First-principles data

InBi2AgS5 (Cmc21) by HSE06+SOC → undoped carriers of each sign (900 K) 1.4e+16 per cm³
Mg3LaAs3 (P63/mmc) by r²SCAN+SOC (remark: The undoped crystal's own electrons and holes change the coefficient by 10 μV/K or more up to 10¹⁸ per cm³ at 900 K, and the second set's often at heavier doping and lower temperature too. Those values hang on the gap, and on giving electrons and holes the same relaxation time. r2SCAN usually makes a gap too narrow. HSE06 gives these bands a gap of 1.20 eV) → undoped carriers of each sign (600 K) 7.6e+15 per cm³, undoped carriers of each sign (900 K) 4.1e+17 per cm³
ZnMgSi2As4 (I-4) by HSE06+SOC → undoped carriers of each sign (900 K) 7.9e+14 per cm³
Cd4RbAs3 (R-3m) by r²SCAN+SOC (remark: The undoped crystal's own electrons and holes change the coefficient by 10 μV/K or more up to 10¹⁹ per cm³ at 300 K, up to 10²⁰ at 600 K and up to 10²⁰ at 900 K, and the second set's often at heavier doping and lower temperature too. Those values, of which some even have their sign reversed, hang on the gap, and on giving electrons and holes the same relaxation time. r2SCAN usually makes a gap too narrow) → undoped carriers of each sign (300 K) 5.1e+18 per cm³, undoped carriers of each sign (600 K) 1.6e+19 per cm³, undoped carriers of each sign (900 K) 3.1e+19 per cm³